PtCu2Al (P4/mmm)
functional: RPA@r2SCAN
ΔEf: -0.48 eV per atom

MgHgZn2S4 (I-42m), Al_Mg, in the growth that favours it most
functional: r2SCAN with HSE06 band edges
midgap formation energy: -0.15 eV

potassium hexafluoroosmate(V) (KOsF6) (R-3m)
functional: PBEsol+SOC
magnetization M: 0.35 μB per atom

La6CoRu (R-3)
functional: DFT-r2SCAN
interband part of Im ε(ω) at a photon energy of 0.5 eV: 70
interband part of Im ε(ω) at a photon energy of 0.75 eV: 43
interband part of Im ε(ω) at a photon energy of 1 eV: 42
interband part of Im ε(ω) at a photon energy of 1.25 eV: 36
interband part of Im ε(ω) at a photon energy of 1.5 eV: 28
interband part of Im ε(ω) at a photon energy of 2 eV: 20

TlSmMo2O8 (P4/nnc)
functional: DFT-r2SCAN
valence-band hole effective mass within the ab plane: 1.7 m_0
hole effective mass along c: 8.9 m_0

BiIn2TaO8 (Cmmm)
functional: DFT-HSE06
calculated smallest direct gap: 1.66 eV
calculated band gap with SOC: 1.71 eV
calculated lowest direct bandgap including spin-orbit interaction: 1.71 eV

Ti3Co2 (P4/mmm)
functional: DFT-r2SCAN
colour parameter L*: 75
redness (a*): 1
CIELAB b* (+ yellow, − blue): -4
C* value in CIELAB color space: 4

VCu3 (Pm-3m)
functional: DFT (LDA)
ΔEf: 0.30 eV per atom

Ga5AsSb4 (I-4), on the lattice of In5AsSb4
functional: DFT-PBEsol
bulk modulus K: 17 GPa

MnGe3I8 (R-3m)
functional: r2SCAN + SOC
Mn orbital moment for magnetization along [110]: 0.020 μB
Mn orbital moment for magnetization along [3 −3 −2]: 0.020 μB

RhAl2 (Fm-3m)
functional: DFT-r2SCAN
bulk modulus K: 136 GPa

Zn5Te4S (Imm2), Te on Zn's site, site 2a at 0 0 0
functional: DFT-HSE06
E(+/0) - E_VBM: 0.13 eV
E_CBM - E(+/0): 1.84 eV
E(0/−) - E_VBM: 1.39 eV
E_CBM - E(0/−): 0.57 eV
E(−/2−) - E_VBM: 1.41 eV
E_CBM - E(−/2−): 0.56 eV